DFT results

DFT (r2SCAN) predicts that MgCd2ZnTe4 (space group I-4) has a r2SCAN electron-phonon coupling constant λ at a doping of 0.1 holes per atom of 0.32, a r2SCAN ωln for hole doping of 0.1 per atom of 6.3 meV, an anisotropic Tc at a doping of 0.1 holes per atom (r2SCAN) of 0.0 K and a superconducting critical temperature Tc at a hole concentration of 0.1 per atom in r2SCAN of 0.0 K.
DFT (r2SCAN) predicts that Ga4CdSb4S (space group R3m) has a r2SCAN electron-phonon coupling constant λ at a doping of 0.1 holes per atom of 0.44, a r2SCAN ωln for hole doping of 0.1 per atom of 12.0 meV, an anisotropic Tc at a doping of 0.1 holes per atom (r2SCAN) of 0.8 K and a superconducting critical temperature Tc at a hole concentration of 0.1 per atom in r2SCAN of 0.8 K.